Simulation summary

Cu1 Fe1 In2 Rh4 (P4/mmm)
functional: r2SCAN
remark: metallic, and in good metals electrons carry most of the heat
ratio of bulk modulus to shear modulus: 2.61
longitudinal sound velocity v_L: 5.17 km/s
transverse elastic wave velocity v_t: 2.60 km/s
Debye-averaged speed of sound: 2.92 km/s
Debye temp.: 354 K
theoretical minimum κ_L: 0.96 W/mK

Ir2 Sb1 Sn1 (Pmc2_1)
functional: r2SCAN
remark: metallic, and in good metals electrons carry most of the heat
ratio of bulk modulus to shear modulus: 2.35
longitudinal sound velocity v_L: 4.13 km/s
transverse elastic wave velocity v_t: 2.15 km/s
Debye-averaged speed of sound: 2.41 km/s
Debye temp.: 269 K
theoretical minimum κ_L: 0.66 W/mK

Co3 Ga2 Mn1 V2 (Pn-3m)
functional: r2SCAN
remark: metallic, and in good metals electrons carry most of the heat
ratio of bulk modulus to shear modulus: 1.65
longitudinal sound velocity v_L: 6.22 km/s
transverse elastic wave velocity v_t: 3.60 km/s
Debye-averaged speed of sound: 3.99 km/s
Debye temp.: 521 K
theoretical minimum κ_L: 1.4 W/mK

AuGaTe2 (Ibam)
functional: r2SCAN+rVV10
ratio of bulk modulus to shear modulus: 1.53
longitudinal sound velocity v_L: 2.52 km/s
transverse elastic wave velocity v_t: 1.49 km/s
Debye-averaged speed of sound: 1.65 km/s
Debye temp.: 161 K
theoretical minimum κ_L: 0.33 W/mK

Ga1 Pt3 Sc4 (R-3m)
functional: r2SCAN
remark: metallic, and in good metals electrons carry most of the heat
ratio of bulk modulus to shear modulus: 3.20
longitudinal sound velocity v_L: 4.38 km/s
transverse elastic wave velocity v_t: 2.06 km/s
Debye-averaged speed of sound: 2.32 km/s
Debye temp.: 263 K
theoretical minimum κ_L: 0.69 W/mK

Ni3Pd3Pt (R-3)
functional: r2SCAN
remark: metallic, and in good metals electrons carry most of the heat
ratio of bulk modulus to shear modulus: 2.95
longitudinal sound velocity v_L: 4.76 km/s
transverse elastic wave velocity v_t: 2.30 km/s
Debye-averaged speed of sound: 2.58 km/s
Debye temp.: 324 K
theoretical minimum κ_L: 0.93 W/mK

Ag4 Cu1 Y5 (P4/mmm)
functional: r2SCAN
remark: metallic, and in good metals electrons carry most of the heat
ratio of bulk modulus to shear modulus: 2.31
longitudinal sound velocity v_L: 4.13 km/s
transverse elastic wave velocity v_t: 2.16 km/s
Debye-averaged speed of sound: 2.42 km/s
Debye temp.: 253 K
theoretical minimum κ_L: 0.58 W/mK

SrNi(CO3)2 (R-3)
functional: r2SCAN+U
ratio of bulk modulus to shear modulus: 2.67
longitudinal sound velocity v_L: 6.18 km/s
transverse elastic wave velocity v_t: 3.09 km/s
Debye-averaged speed of sound: 3.46 km/s
Debye temp.: 458 K
theoretical minimum κ_L: 1.4 W/mK

B1 Cl12 Sc7 (R3)
functional: r2SCAN
ratio of bulk modulus to shear modulus: 1.34
longitudinal sound velocity v_L: 4.82 km/s
transverse elastic wave velocity v_t: 2.95 km/s
Debye-averaged speed of sound: 3.25 km/s
Debye temp.: 345 K
theoretical minimum κ_L: 0.76 W/mK

Ba2 Bi4 Cd3 (Cmce)
functional: r2SCAN+rVV10
remark: metallic, and in good metals electrons carry most of the heat
ratio of bulk modulus to shear modulus: 2.15
longitudinal sound velocity v_L: 2.81 km/s
transverse elastic wave velocity v_t: 1.51 km/s
Debye-averaged speed of sound: 1.68 km/s
Debye temp.: 159 K
theoretical minimum κ_L: 0.33 W/mK

O8 Sr6 Ti1 (Fm-3m)
functional: r2SCAN
ratio of bulk modulus to shear modulus: 1.60
longitudinal sound velocity v_L: 6.22 km/s
transverse elastic wave velocity v_t: 3.64 km/s
Debye-averaged speed of sound: 4.03 km/s
Debye temp.: 469 K
theoretical minimum κ_L: 1.1 W/mK

Ba2ZnSi3 (Fmmm)
functional: r2SCAN
remark: metallic, and in good metals electrons carry most of the heat
ratio of bulk modulus to shear modulus: 1.29
longitudinal sound velocity v_L: 5.04 km/s
transverse elastic wave velocity v_t: 3.11 km/s
Debye-averaged speed of sound: 3.43 km/s
Debye temp.: 345 K
theoretical minimum κ_L: 0.72 W/mK

weberite-type Y3TaO7 (C222_1)
functional: r2SCAN
ratio of bulk modulus to shear modulus: 1.70
longitudinal sound velocity v_L: 6.45 km/s
transverse elastic wave velocity v_t: 3.70 km/s
Debye-averaged speed of sound: 4.11 km/s
Debye temp.: 517 K
theoretical minimum κ_L: 1.4 W/mK

CsNb4Br11 (Pmma)
functional: r2SCAN+rVV10
ratio of bulk modulus to shear modulus: 1.75
longitudinal sound velocity v_L: 3.11 km/s
transverse elastic wave velocity v_t: 1.77 km/s
Debye-averaged speed of sound: 1.97 km/s
Debye temp.: 195 K
theoretical minimum κ_L: 0.41 W/mK

C18H32N4O4 (P-1)
functional: r2SCAN+rVV10
ratio of bulk modulus to shear modulus: 2.00
longitudinal sound velocity v_L: 3.84 km/s
transverse elastic wave velocity v_t: 2.10 km/s
Debye-averaged speed of sound: 2.34 km/s
Debye temp.: 344 K
theoretical minimum κ_L: 1.1 W/mK

Ni3 P4 Pt1 Y2 (P-4m2)
functional: r2SCAN
remark: metallic, and in good metals electrons carry most of the heat
ratio of bulk modulus to shear modulus: 2.60
longitudinal sound velocity v_L: 5.61 km/s
transverse elastic wave velocity v_t: 2.83 km/s
Debye-averaged speed of sound: 3.17 km/s
Debye temp.: 384 K
theoretical minimum κ_L: 1.0 W/mK